First-principles data

r²SCAN+rVV10 gives PdGeF₆ (space group R3̄) a unit-cell volume (hexagonal axes) of 289.0 Å³ and a number of atoms in the cell of 24.
rev-vdW-DF2 gives LaH2Br (space group C2/m) a cell volume of 295.7 Å³ and a number of atoms in the cell of 16.
PBEsol predicts that In₂AlAs₂Sb (space group C2/m) has a unit-cell volume of 271.3 Å³ and a number of atoms in the cell of 12.
PBEsol predicts that CuAl₇ (space group C2/m) has a volume of the conventional unit cell of 246.7 Å³ and a number of atoms in the cell of 16.
PET-MAD-S 1.6 (machine-learned potential) predicts that FrTl₂NbS₄ (space group I4̄2m) has a unit cell volume (16 atoms) of 520.6 Å³.
PBEsol gives HfTiGe (space group P-62m) a unit cell volume (9 atoms) of 155.2 Å³.
LDA gives ordered Mg₀.₅Zn₀.₅F₂ (space group I4₁/amd) a volume of the unit cell (24 atoms) of 235.8 Å³.
LDA predicts that Pb₂SeS₃ (space group Fmm2) has a volume of the conventional unit cell of 564.9 Å³ and a number of formula units Z of 4.